First-principles data

crystal	symmetry	system	theory	remark	result
MgC2	P42/mnm	-	LDA	-	min. optical phonon freq. at Γ (imag. as negative) -111.1 cm⁻¹; average high-frequency dielectric constant 4.348; long-wavelength index of refraction (isotropic average) 2.085; birefringence Δn (ne − no) -0.168
rhombohedral TlSrSeCl	R3m	-	r2SCAN+rVV10	-	main component Vzz of the EFG tensor at Se 0.44 ×10²¹ V/m²; asymmetry parameter η of the Se EFG tensor 0.00; main component Vzz of the EFG tensor at Cl -1.08 ×10²¹ V/m²; asymmetry parameter η of the Cl EFG tensor 0.00; Cl NQCC (absolute value) 2.14 MHz; position of the highest-frequency peak in the chlorine NQR spectrum 1.07 MHz
trigonal RhSeF	P3m1	-	r2SCAN and r2SCAN+rVV10	signs depend on the cell's orientation	electronic contribution to the Pockels coefficient r51 -2.94 pm/V; electronic contribution to the Pockels coefficient r22 -2.21 pm/V; electronic contribution to the Pockels coefficient r13 -1.17 pm/V; electronic contribution to the Pockels coefficient r33 2.31 pm/V
PbB2O3F2	P31m	electrons	HSE06+SOC	-	absolute Seebeck coefficient S(T = 300 K) at doping level N = 1e+18 cm⁻³ -667 μV K⁻¹; absolute Seebeck coefficient S(T = 300 K) at doping level N = 1e+19 cm⁻³ -469 μV K⁻¹; absolute Seebeck coefficient S(T = 300 K) at doping level N = 1e+20 cm⁻³ -275 μV K⁻¹; absolute Seebeck coefficient S(T = 300 K) at doping level N = 1e+21 cm⁻³ -112 μV K⁻¹
rhombohedral Ca2Mg17	R-3m	-	r²SCAN	-	real part of the dielectric constant at a wavelength of 633 nm -26; imaginary permittivity ε″ at 633 nm 15
orthorhombic BaRhAl2	Pnma	-	r²SCAN	-	average net Bader charge per Ba atom 1.08 e; average net Bader charge per Rh atom -3.08 e; average net Bader charge per Al atom 1.00 e
CuZr5S10	P1	-	r²SCAN	-	mean Cu Bader volume 13.2 Å^3; mean Zr Bader volume 12.5 Å^3; mean S Bader volume 27.9 Å^3
cubic LaCu	Pm-3m	-	r²SCAN	-	enthalpy of formation -0.11 eV per atom
triclinic Ag9Si2O8(NO3)	P1	-	r²SCAN	-	single-crystal elastic constant C24 10.6 GPa; single-crystal elastic constant C25 -1.0 GPa; single-crystal elastic constant C26 -10.1 GPa; single-crystal elastic constant C34 18.3 GPa; single-crystal elastic constant C35 -0.5 GPa; single-crystal elastic constant C36 -15.2 GPa
SrSiS3	C2/m	(100) surface, ending in Sr over 2 S	r²SCAN	-	filled surface-state position with respect to the VB maximum 0.49 eV; directionally averaged tensile surface stress -0.5 N/m
interface between Ti0.9Mg0.1O1.9 and 4H-SiC	-	-	r2SCAN with hybrid band edges	a learned potential made the glass	VBO (hole barrier) 1.95 eV
hexagonal Y2Pt3Cu	P63/mmc	-	r²SCAN	-	enthalpy of formation -1.04 eV per atom
Zr7Co2Se2	Imm2	-	r²SCAN	-	total magnetic moment per atom 0.00 Bohr magnetons per atom
tetragonal LuPd2Si2(103) surface	I4/mmm	outermost layer Pd, subsurface Si	r²SCAN	-	out-of-plane displacement of outer palladium atoms (positive away from the slab centre) -0.27 angstrom
trigonal NaSrLaF6	P3	-	r²SCAN	-	hull distance 0.0 meV/atom; cohesive energy 5.43 eV per atom; volumetric mass density 4.75 g cm⁻³
tetragonal Pd2AuGa	P4/mmm	-	r²SCAN	-	D(EF) with spin-orbit interaction 0.30 per eV per atom